First-principles data

Mo3Se2S4 (P3m1) / HSE06 / computed band gap 1.19 eV
Sc2Se3 (C2/m), zirconium substitutional on scandium (Zr_Sc), 4g site at (0, 0.33, 0) / r2SCAN with HSE06 band edges / ε(+/0) − E_v 1.39 eV / E_c − ε(+/0) 0.01 eV
SnSiO3 (R-3) / HSE06+D3 / net spin moment 0.00 μB/atom
SrVO2(SeO3)F (Pbca), fluorine self-interstitial (F_i), defect formation energy minimized over growth conditions / r2SCAN with HSE06 band edges / formation energy with the Fermi level at midgap 1.45 eV
Cu2InAlS4 (I-4), Sn on In's site / r2SCAN with HSE06 band edges / PL FWHM (300 K, hole capture, initial charge 0) 0.36 eV
Ca4Au5Ge2 (P2/m) / r2SCAN / L* 77 / a* 0.00 / colour coordinate b* 5 / C* (CIELAB color) 5
HfGeTe4 (Cmc21) / r2SCAN and r2SCAN+rVV10 / ω_LO,max 230 cm⁻¹
Sc3WRu4(210) (P4/mmm) / r2SCAN / surface energy per unit area 2.52 J m-2
Tm13In2 (P-1), (1-21) surface / r2SCAN / vacuum work function 3.58 eV
BaLa2ZnS5 (I4/mcm), neutral La vacancy, La-rich / r2SCAN / E_f (unrelaxed) 10.03 eV / change in net magnetisation 1 μ_B
MgAg2Sn(110) (Fm-3m) / r2SCAN / surface energy per unit area 0.45 J m-2
Tl2Mn3F8 (C2/m) / r2SCAN+U / F 2p PDOS per atom integrated over occupied states 5.7 / normalized first moment of the occupied F 2p projected density of states about the VBM -4.49 eV
CaIrIn4 (Pmma), positive charge carriers (holes) / HSE06+SOC / (S²σ/τ)_max at T = 300 K 0.023 ×10¹⁰ W/(m K² s) / (S²σ/τ)_max at T = 600 K 0.069 ×10¹⁰ W/(m K² s) / (S²σ/τ)_max at T = 900 K 0.16 ×10¹⁰ W/(m K² s)
Ta3Nb6Mo (P21/m) / r2SCAN / Ta-5d N(E_F) per eV per Ta atom 1.04 / Nb-4d N(E_F) per eV per Nb atom 1.03 / Mo-4d N(E_F) per eV per Mo atom 0.67
Zr8ON2 (C2/m), neutral Zr vacancy, site 4i at 0.17 0 0.73, Zr-rich / r2SCAN / E_f (unrelaxed) 3.24 eV / change in net magnetisation 0.0 μ_B
CuPt3O8 (R-3m), temperature: 300 K / r2SCAN+rVV10 / median group velocity of heat-carrying phonons along the direction of highest thermal conductivity 2.7 km/s / median lifetime of the phonons responsible for heat conduction along the easiest heat-flow direction 31 ps
Cu2CdSnTe3S (Cm) / HSE06 / computed band gap 0.77 eV
MgCdTeSe (Cc) / r2SCAN+rVV10 / rate of change of the band gap with pressure 75.1 meV/GPa / computed bandgap volume deformation potential α_V -3.44 eV / computed rate of change of the minimum vertical gap with the natural logarithm of volume -3.44 eV / bulk modulus 45.8 GPa
V5GaC2 (Immm), (010) surface / r2SCAN+rVV10 / surface energy per unit area 3.07 J m-2
L12-ordered CoPt3, +2.4% shear, axes [110] and [001] / PET-OMat-S (machine-learned potential) (remark: without LO-TO splitting) / ω_max(Γ) 192 cm⁻¹
Co3Ir5 (C2/c) / r2SCAN / magnetic polarization J 0.83 T / spin polarization at E_F -12 %
nickel monoaluminide (110) grown on Co2MnSn(110) / r2SCAN+rVV10 / ideal work of separation (W_sep) 4.11 J m-2 / shortest interatomic distance across the interface 2.42 Å / contact potential difference (CPD) 0.38 eV
HgSb2 (P-3m1) / HSE06 / computed band gap 0.00 eV
ordered GaSb0.75As0.25 (I-42m), arsenic self-interstitial (As_i) / r2SCAN+rVV10 with HSE06 band edges / ε(+/-) − E_v 0.47 eV / E_c − ε(+/-) 0.40 eV
Mg3Al4 (R-3m) / r2SCAN / mean atomic volume 19.3 Å^3/atom
AgAl3As2Te2 (P-4m2), arsenic vacancy defect (v_As) / r2SCAN+rVV10 with HSE06 band edges (remark: further charges may be stable) / zero-phonon line for electron capture in charge state +1 0.88 eV / reorganization energy for electron capture by the q = +1 defect 0.43 eV / mean phonon energy ħω for electron capture at q = +1 11 meV / lower bound on the electron–phonon coupling strength (Huang–Rhys S) for electron capture at defect charge +1 40.3 / classical electron capture barrier ΔE_b (initial charge +1) 0.12 eV / PL peak position for radiative electron capture by the +1 charge state 0.45 eV
C10H9ClO3 (P-1) / r2SCAN+rVV10 / B/G ratio 2.48 / speed of longitudinal sound waves 3.80 km/s / shear wave velocity 1.94 km/s / mean sound speed 2.18 km/s / Debye temperature 305 K / amorphous limit of the lattice thermal conductivity 0.95 W m⁻¹ K⁻¹
Ba2SrUO6 (P21/c) / r2SCAN / B_0 98 GPa
LiCaP3O9 (P-1) / r2SCAN / stiffness matrix element C11 179 GPa / stiffness matrix element C12 37.7 GPa / stiffness matrix element C13 29.3 GPa / stiffness matrix element C22 104 GPa / stiffness matrix element C23 23.8 GPa / stiffness matrix element C33 81.8 GPa
ScNiAl2 (Cmcm), (021) surface, ending in Sc over Al / r2SCAN / vacuum work function 3.90 eV
CuCdF4 (I4/mcm) / r2SCAN / energy above the convex hull 0.0 meV atom⁻¹ / cohesive energy (E_coh) 3.59 eV per atom / mass density 5.73 g/cc
PdNiSn4 (P4/mmm), P = 4 GPa / HSEsol / computed band gap 0.00 eV